| formula | method | remark | result |
|---|---|---|---|
| AgTaO3/La0.5Bi0.5Al0.25Sc0.75O3 heterostructure grown on SrTiO3(001) | a dielectric-dependent hybrid with spin–orbit coupling | this method failed a lab check: barrier for electrons | electron barrier from the first layer into the second 0.748 eV |
| Sr0.5Pb0.5TiO3/NaNbO3 on KTa0.5Nb0.5O3(001) | a dielectric-dependent hybrid with spin–orbit coupling | this method failed a lab check: barrier for electrons | electron barrier from the first layer into the second -0.349 eV |
| Al0.25In0.75As/GaSb0.3125As0.6875 heterostructure grown on InP(001) | HSE06 with spin–orbit coupling | - | electron barrier from the first layer into the second 0.138 eV; hole barrier from the first layer into the second -0.388 eV; computed first layer's gap 0.878 eV; computed second layer's gap 0.628 eV |
| In0.625Al0.375As0.8125P0.1875/InP heterostructure grown on InP(001) | HSE06 with spin–orbit coupling | - | electron barrier from the first layer into the second -0.125 eV; hole barrier from the first layer into the second 0.183 eV; computed first layer's gap 1.326 eV; computed second layer's gap 1.384 eV |